r2SCAN meta-GGA gives Ca2RhRuO6 (P21/c) an energy above the convex hull of 0.0 meV/atom, an atomization energy per atom of 5.32 eV per atom and a ρ of 5.58 g/cm3.
r2SCAN meta-GGA predicts that half-Heusler LuAuSn has an energy above the convex hull of 0.0 meV/atom, an atomization energy per atom of 4.55 eV per atom, a ρ of 11.32 g/cm3 and an E_form (SOC) of -0.914 eV per atom.
r2SCAN+U predicts that Li4NiFeO6 (C2) has an energy above the convex hull of 14 meV/atom and a ρ of 4.13 g/cm3.
r2SCAN meta-GGA gives NaAg3S2 (Fd-3m) an energy above the convex hull of 0.0 meV/atom, an atomization energy per atom of 3.06 eV per atom and a ρ of 5.71 g/cm3.
r2SCAN+rVV10 predicts that CeEuAgTe2Se (Cmcm) has an energy above the convex hull of 30 meV/atom, an atomization energy per atom of 4.46 eV per atom, a ρ of 6.97 g/cm3 and an E_form (SOC) of -1.505 eV per atom.
r2SCAN+rVV10 gives K2MnZr2Te6 (C2/m) an energy above the convex hull of 26 meV/atom, an atomization energy per atom of 3.98 eV per atom, a ρ of 4.83 g/cm3 and an E_form (SOC) of -1.035 eV per atom.
r2SCAN+U+rVV10 predicts that CsCuCo2Cl8 (R-3) has an energy above the convex hull of 74 meV/atom and a ρ of 3.37 g/cm3.
r2SCAN+rVV10 predicts that Cm4O3Br4 (Pmm2) has an energy above the convex hull of 13 meV/atom, an atomization energy per atom of 5.59 eV per atom, a ρ of 9.21 g/cm3, a total moment μ_tot of 0.00 μB per formula unit and an E_form (SOC) of -2.736 eV per atom.
r2SCAN+rVV10 gives BaSr2I6 (C2/m) an energy above the convex hull of 47 meV/atom, an atomization energy per atom of 3.60 eV per atom, a ρ of 4.19 g/cm3 and an E_form (SOC) of -1.930 eV per atom.
r2SCAN meta-GGA gives MgCdSi2P4 (I-4) an energy above the convex hull of 0.0 meV/atom, an atomization energy per atom of 3.62 eV per atom and a ρ of 3.13 g/cm3.
r2SCAN+U predicts that Ca2NiTe4O10Cl2 (P-1) has an energy above the convex hull of 0.0 meV/atom, a ρ of 4.63 g/cm3 and an E_form (SOC) of -1.747 eV per atom.
r2SCAN meta-GGA gives SrYbF5 (C2/c) an energy above the convex hull of 0.0 meV/atom, an atomization energy per atom of 5.37 eV per atom, a ρ of 6.35 g/cm3 and an E_form (SOC) of -4.216 eV per atom.
r2SCAN meta-GGA predicts that Gd4NCl5 (C2/m) has an energy above the convex hull of 32 meV/atom, an atomization energy per atom of 4.87 eV per atom and a ρ of 5.81 g/cm3.
r2SCAN meta-GGA predicts that Al2O3 (Pm) has an energy above the convex hull of 114 meV/atom, an atomization energy per atom of 6.34 eV per atom and a ρ of 3.05 g/cm3. Experiment gives Al2O3 (phase not stated) a cohesive energy of 3060 kJ/mol, or 6.343 eV per atom (enthalpy of atomization) and a density of 3.96 g/cm³.
r2SCAN meta-GGA gives Cu2(AsO4)Cl (P21/m) an energy above the convex hull of 34 meV/atom, an atomization energy per atom of 3.90 eV per atom and a ρ of 4.46 g/cm3.
r2SCAN+rVV10 predicts that Ag2InGaTe4 (I-4) has an energy above the convex hull of 2 meV/atom, an atomization energy per atom of 3.07 eV per atom, a ρ of 5.95 g/cm3 and an E_form (SOC) of -0.305 eV per atom.
r2SCAN+rVV10 gives Cs2GaBSe4 (C2) an energy above the convex hull of 51 meV/atom, an atomization energy per atom of 3.66 eV per atom and a ρ of 4.40 g/cm3.
r2SCAN+rVV10 gives Cd3(TeO3)2Br2 (C2/m) an energy above the convex hull of 44 meV/atom, an atomization energy per atom of 3.43 eV per atom, a ρ of 5.65 g/cm3 and an E_form (SOC) of -1.180 eV per atom.
r2SCAN+rVV10 predicts that C18H20N2O6S2 (C2) has an energy above the convex hull of 233 meV/atom, an atomization energy per atom of 4.80 eV per atom and a ρ of 1.56 g/cm3.
r2SCAN+rVV10 gives FrAlCl4 (Pnma) an energy above the convex hull of 0.0 meV/atom, a ρ of 3.39 g/cm3 and an E_form (SOC) of -2.123 eV per atom.
r2SCAN+rVV10 predicts that HgCd3Te4 (P-4m2) has an energy above the convex hull of 3 meV/atom, an atomization energy per atom of 2.27 eV per atom, a ρ of 6.28 g/cm3 and an E_form (SOC) of -0.423 eV per atom.
r2SCAN+U predicts that Ni2UO2(PO4)2 (C2/m) has an energy above the convex hull of 0.0 meV/atom and a ρ of 5.13 g/cm3.
r2SCAN+U+rVV10 predicts that Tutton salt Tl2Mn(SO4)2·6H2O has an energy above the convex hull of 0.0 meV/atom, a ρ of 3.80 g/cm3 and an E_form (SOC) of -1.304 eV per atom. Measurements on it find a density of 3.685 g/cm³ (Tutton salt (schönite type), single crystal, 293 K).
r2SCAN+rVV10 predicts that TiNbO4(OH) (Pnma) has an energy above the convex hull of 47 meV/atom, an atomization energy per atom of 6.24 eV per atom and a ρ of 3.61 g/cm3.
r2SCAN+rVV10 predicts that K3Mg2SnCl9 (P-3m1) has an energy above the convex hull of 65 meV/atom, an atomization energy per atom of 3.46 eV per atom, a ρ of 2.47 g/cm3 and an E_form (SOC) of -2.018 eV per atom.
r2SCAN+U gives Cu2Mn(AsO4)2 (P-1) an energy above the convex hull of 32 meV/atom and a ρ of 4.87 g/cm3.
r2SCAN meta-GGA gives BaWN3 (C2) an energy above the convex hull of 77 meV/atom, an atomization energy per atom of 5.63 eV per atom, a ρ of 6.56 g/cm3 and an E_form (SOC) of -0.742 eV per atom.
r2SCAN+rVV10 gives BaSrVS4 (P21/m) an energy above the convex hull of 41 meV/atom, an atomization energy per atom of 4.93 eV per atom and a ρ of 3.70 g/cm3.
r2SCAN+rVV10 predicts that CsIn4Br5 (I4/mmm) has an energy above the convex hull of 95 meV/atom, an atomization energy per atom of 2.80 eV per atom and a ρ of 4.36 g/cm3.
r2SCAN meta-GGA predicts that BaCaSi (Pnma) has an energy above the convex hull of 0.0 meV/atom, an atomization energy per atom of 3.46 eV per atom and a ρ of 3.44 g/cm3.
r2SCAN meta-GGA gives Na3NpZr2N6 (C2/m) an energy above the convex hull of 28 meV/atom, an atomization energy per atom of 5.16 eV per atom, a ρ of 5.93 g/cm3 and an E_form (SOC) of -1.216 eV per atom.
r2SCAN meta-GGA predicts that LiBaZr2F11 (I4/m) has an energy above the convex hull of 0.0 meV/atom, an atomization energy per atom of 5.66 eV per atom and a ρ of 4.72 g/cm3.